DFT results

GdCsS₄ (space group P4/nbm, no. 125) by r²SCAN+rVV10 => magnetic moment per formula unit 0.00 μB